Calculated properties

[SevenNet-l3i5 (machine-learned potential)] ZnAlB4 (Immm): volume of the unit cell = 106.6 Å³, number of formula units Z = 2
[HSE06] HfIrPtAu (Pmmm): unit cell volume = 64.97 Å³, number of atoms in the cell = 4
[r2SCAN+U] K2AgMnCl6 (I4/m): cell volume V (20 atoms) = 502.6 Å³
[r2SCAN] antiperovskite Y3TlC: cell volume V = 118.4 Å³, number of formula units Z = 1
[r2SCAN+SOC] PdAu (P-3m1, #164): unit cell volume = 64.82 Å³, number of formula units Z = 2
[r2SCAN] CuAgCdGeSTe3 (P1, #1): volume of the conventional unit cell (8 atoms) = 222.6 Å³
[PBE] CoRhAl2 (Imm2, #44): unit cell volume (24 atoms) = 302.8 Å³
[HSE06+D3(BJ)] Sc2CCl2 (R-3m, #166): volume of the unit cell (hexagonal axes) = 260.1 Å³, number of formula units Z = 3
[HSE06] Lu3ZnGa3Si2O14 (P321, #150): unit cell volume = 267.0 Å³, number of atoms in the cell = 23
[PET-OMat-S (machine-learned potential)] In2AlAs2Sb (P-3m1): cell volume V = 141.8 Å³, number of atoms in the cell = 6
[r2SCAN] LaMgCo2 (Pmma, #51): conventional cell volume (8 atoms) = 159.2 Å³
[HSE06] TaIr3 (Pmmn, #59): unit-cell volume = 117.7 Å³, number of atoms in the cell = 8, volume per atom = 14.71 Å³
[PBEsol] NiGa (P6/mmm, #191): cell volume V (Z = 3) = 82.56 Å³
[PBE] Cd2SeTe (R-3m): cell volume V (hexagonal axes) = 314.9 Å³, number of formula units Z = 3
[r2SCAN+SOC] VTaGe4 (C2/m, #12): unit cell volume = 183.9 Å³, number of formula units Z = 2
[PET-OMAD-S (machine-learned potential)] PbSi3C3Sn (Pmm2, #25): conventional cell volume = 119.7 Å³, number of formula units Z = 1, volume per atom = 14.96 Å³
[MACE-MPA-0 (machine-learned potential)] In2AsSb (Pmn21): unit cell volume = 262.6 Å³, number of formula units Z = 2, volume per atom = 32.82 Å³
[HISS] Ta5WMo4 (P4/mmm, #123): volume of the unit cell = 165.1 Å³, number of formula units Z = 1
[SevenNet-l3i5 (machine-learned potential)] Cs2Fe2IBr5 (Cm, #8): cell volume V = 848.2 Å³, number of formula units Z = 2
[r2SCAN] InAl2Sb3 (Cmc2_1, #36): unit cell volume (24 atoms) = 748.8 Å³, volume per atom = 31.20 Å³
[LDA] InSnGaTe3 (Fmm2, #42): volume of the conventional unit cell (Z = 4) = 670.7 Å³, volume per atom = 27.94 Å³
[PBEsol] Fe2Pt2Ni (I4mm, #107): unit-cell volume (10 atoms) = 127.4 Å³
[r2SCAN+D3(BJ)] Bi4Sb2Se9 (C2/m): cell volume V (Z = 2) = 868.1 Å³, volume per atom = 28.94 Å³
[SevenNet-0 (machine-learned potential)] CsAgF3 (I4/mcm): unit cell volume = 380.6 Å³, number of atoms in the cell = 20, volume per atom = 19.03 Å³
[RPBE] GeSiCSn (P3m1, #156): volume of the unit cell = 79.13 Å³, number of atoms in the cell = 4
[PBE+D3(BJ)] LiBSe2 (P3m1): volume of the conventional unit cell (Z = 1) = 70.49 Å³, volume per atom = 17.62 Å³
[revTPSS] SnSi2C3 (P3m1, #156): volume of the unit cell = 73.08 Å³, number of atoms in the cell = 6, volume per atom = 12.18 Å³
[r2SCAN+U] Li2MgTi3O8 (R-3m): volume of the unit cell (hexagonal axes, 42 atoms) = 443.9 Å³
[HSE06] MnSn4 (Im-3m, #229): unit cell volume = 263.5 Å³, number of formula units Z = 2
[PBE+U] Tl2Mn2O3 (P4_32_12, #96): volume of the conventional unit cell = 489.7 Å³, number of atoms in the cell = 28
[r2SCAN] K5NbO5 (C2/c, #15): volume of the unit cell (44 atoms) = 814.0 Å³, volume per atom = 18.50 Å³
[LDA] Be5CoO6 (Cm, #8) (remark: not the ground state): unit-cell volume (24 atoms) = 175.6 Å³